Simulation summary

Y4PdAl12 (space group Im-3m)
functional: r2SCAN
K<sub>0</sub>: 88 GPa